Simulation summary

Q: What does HSE06 with spin–orbit coupling give for valence-band holes in LuPdAs (P-62m, no. 189)?
A: The thermopower S with 1e+18 carriers/cm³ at 600 K is -1 μV K⁻¹, the thermopower S with 1e+19 carriers/cm³ at 600 K is 0 μV K⁻¹, the thermopower S with 1e+20 carriers/cm³ at 600 K is 7 μV K⁻¹ and the thermopower S with 1e+21 carriers/cm³ at 600 K is 41 μV K⁻¹.

Q: What does BEEF-vdW give for YTi5Al4 (P4/mmm, no. 123)?
A: The electronic DOS in a window of about ±0.2 eV centered on the Fermi energy is 1.080 states/eV per atom.